Calculated properties

zircon-type VGdO4 was studied in DFT (PBEsol) (remark: in its own antiferromagnetic order), where its net moment equals 0.00 μB/formula unit. Within r2SCAN meta-GGA, NpPuO6Br2 (C2/m) is found to have a net moment of 2.17 μB/formula unit. Within r2SCAN meta-GGA, Ba3Al2Si3 (barium aluminum silicide) (#63) is found to have a net moment of 0.00 μB/formula unit. CoNbO3 (cobalt niobium oxide) (#148) was studied in SOGGA, where its net moment equals 0.00 μB/formula unit. Within DFT (PBE), Th3Si2 (thorium silicide) (#127) is found to have a net moment of 0.00 μB/formula unit. Sc6Ga2N (scandium gallium nitride) (#225) was studied in r2SCAN meta-GGA (remark: the magnetic order is undecided), where its net moment equals 1.11 μB/formula unit. Within r2SCAN+U, NiPd2O3 (nickel palladium oxide) (#123) is found to have a net moment of 0.00 μB/formula unit. Within r2SCAN+rVV10, FeSi3P5 (#1) is found to have a net moment of 0.79 μB/formula unit. Within r2SCAN+rVV10, MgAl2TeSe3 (R3m) is found to have a net moment of 0.00 μB/formula unit. Within r2SCAN+rVV10, Ca7Ge4Cl28 (#2) is found to have a net moment of 0.00 μB/formula unit. Within r2SCAN meta-GGA, Eu2IrH4 (I4/mmm) is found to have a net moment of 14.44 μB/formula unit. Y2RhSe (yttrium rhodium selenide) (#166) was studied in r2SCAN meta-GGA, where its net moment equals 0.00 μB/formula unit. Within r2SCAN meta-GGA, ZnCr4N3 (zinc chromium nitride) (#63) is found to have a net moment of 0.00 μB/formula unit. NaAlTe2 (sodium aluminum telluride) (#140) was studied in HSE06 hybrid DFT, where its net moment equals 0.00 μB/formula unit. Within r2SCAN meta-GGA, VPt9Zn2 intermetallic (#123) is found to have a net moment of 0.00 μB/formula unit. Al2Te3 (P21/c) was studied in r2SCAN+D4, where its net moment equals 0.00 μB/formula unit. Co4AgTi5 intermetallic (#123) was studied in r2SCAN meta-GGA, where its net moment equals 4.78 μB/formula unit. Within r2SCAN meta-GGA, Zr2SiPSe2 (P-4m2) is found to have a net moment of 0.00 μB/formula unit. RbSn intermetallic (#137) was studied in r2SCAN meta-GGA, where its net moment equals 0.00 μB/formula unit. Within r2SCAN meta-GGA, Sr2Ga2O5 (P21/c) is found to have a net moment of 0.00 μB/formula unit. Within r2SCAN meta-GGA, K2TlInI4 (potassium thallium indium iodide) (#69) is found to have a net moment of 0.00 μB/formula unit. Within HSE06 hybrid DFT, Mn2CoAl intermetallic (#216) (remark: doubtful: the run may have ended in a false, metastable or unconverged electronic or spin state) is found to have a net moment of 8.09 μB/formula unit. Bi2O3 (bismuth oxide) (#15) was studied in r2SCAN meta-GGA, where its net moment equals 0.00 μB/formula unit. SmMn2Si2 (samarium manganese silicide) (#139) was studied in DFT (PBEsol) (remark: other calculations of this phase find no net moment), where its net moment equals 8.95 μB/formula unit. Within DFT-LDA, Mn2RbAsSe (#119) (remark: not the ground state) is found to have a net moment of 7.77 μB/formula unit. Cs2CrS2 (cesium chromium sulfide) (#72) was studied in DFT (PBEsol) (remark: other calculations of this phase find no net moment), where its net moment equals 4.0 μB/formula unit. Within optB86b-vdW, Ac2BiI2 (actinium bismuth iodide) (#166) is found to have a net moment of 0.00 μB/formula unit. IrCuGaAl intermetallic (#67) was studied in r2SCAN meta-GGA, where its net moment equals 0.00 μB/formula unit. Within DFT (PBE), NbFeAs (niobium iron arsenide) (#216) is found to have a net moment of 0.00 μB/formula unit. Within r2SCAN+rVV10, Y2Cs2Sb2Se9 (#12) is found to have a net moment of 0.00 μB/formula unit. Sc2InAl2 intermetallic (#127) was studied in r2SCAN meta-GGA, where its net moment equals 0.00 μB/formula unit. Ba4SrPu3O12 (barium strontium plutonium oxide) (#229) was studied in r2SCAN meta-GGA, where its net moment equals 10.0 μB/formula unit.